HoBiI6 (space group C2) / r²SCAN+rVV10 (remark: 4f levels left out) / E above hull: 3 meV per atom / ρ: 5.52 g/cc / formation enthalpy with spin-orbit coupling: -1.012 eV atom⁻¹